Calculated properties

With the learned potential PET-MAD (at r2SCAN's structures), we obtain for ditantalum silicide [I4/mcm] a formation energy by a learned potential of -0.616 eV per atom, a height above the mixture of other formulas by a learned potential of -16 meV per atom and a pressure by a learned potential at DFT's cell of 0.0 GPa. In experiments on Ta2Si (I4/mcm), the formation enthalpy is -29.3 kcal/mol (298 K).